Y2CN2O2 (P-3m1) (keeping the Lu2CN2O2 lattice) was studied in HSE06+BSE, where its binding energy of the lowest direct exciton equals 0.710 eV and its refractive index at 589 nm with excitons equals 2.108.
NbMn4Pt (F-43m) was studied in DFT-r2SCAN, where its quadrupole coupling size (Mn) equals 17.2 MHz and its highest NQR line (Mn) equals 4.74 MHz.
Electron transport in K4CdAs2 (R-3m) was studied in HSE06 + spin-orbit coupling, where its Seebeck coefficient at 300 K (doping 1e+18 per cm³) equals -319 μV/K, its Seebeck coefficient at 300 K (doping 1e+19 per cm³) equals -140 μV/K and its Seebeck coefficient at 300 K (doping 1e+20 per cm³) equals -38 μV/K.
Within r²SCAN + spin-orbit coupling, valence-band holes in AgGaTeS (Cc) (remark: The undoped crystal's own electrons and holes change the coefficient by 10 μV/K or more up to 10¹⁸ per cm³ at 900 K, and the second set's often at heavier doping and lower temperature too. Those values hang on the gap, and on giving electrons and holes the same relaxation time. r2SCAN usually makes a gap too narrow. HSE06 gives these bands a gap of 1.58 eV) is found to have a Seebeck coefficient at 600 K (doping 1e+18 per cm³) of 556 μV/K, a Seebeck coefficient at 600 K (doping 1e+19 per cm³) of 363 μV/K, a Seebeck coefficient at 600 K (doping 1e+20 per cm³) of 205 μV/K and a Seebeck coefficient at 600 K (doping 1e+21 per cm³) of 113 μV/K.
M′-NdTaO4 was studied in DFT-r2SCAN, where its electron mass (at 4° from [10−1]) equals 1.1 m_e, its electron mass (at 6° from [101]) equals 1.9 m_e and its electron mass (along b) equals 2.0 m_e.
Within DFT-r2SCAN, Cr3Ge in contact with GaN(10-10) is found to have an interface energy of 2.11 J/m².
Within WC, MgTiGa2 (P4/mmm) is found to have an elastic constant C13 of 60.15 GPa, an elastic constant C33 of 176.6 GPa, an elastic constant C44 of 69.87 GPa, a Poisson's ratio (Hill average) of 0.209, a longitudinal speed of sound in a polycrystal of 5.746 km/s and a transverse speed of sound in a polycrystal of 3.483 km/s.
Within r²SCAN with HSE06 band edges, Li at the Ca position in Ca(OH)Cl (P6_3mc) (at the allowed chemical potentials that minimize its formation energy) is found to have a formation energy with Fermi level at valence band top (charge +1) of 1.36 eV, a formation energy with Fermi level at valence band top (charge 0) of 2.71 eV and a formation energy with Fermi level at valence band top (charge -1) of 3.69 eV.
RhPt6Sb (P4/mmm) was studied in DFT-r2SCAN, where its largest spin moment within a sphere equals 1.19 μB.
Within DFT-r2SCAN, B4C (P1) is found to have a nearest neighbours (B–C) of 1.53 Å and a nearest neighbours (B–B) of 1.68 Å.
Fe2Al (I4/mmm) was studied in DFT-r2SCAN, where its site moments (Fe) equals 2.61 μB and its site moments (Al) equals -0.11 μB.
Within DFT-PBEsol, pyrite-type NiP2 is found to have a longitudinal speed of sound in a polycrystal of 7.708 km/s, a transverse speed of sound in a polycrystal of 4.499 km/s and an elastic Debye temperature of 630.1 K.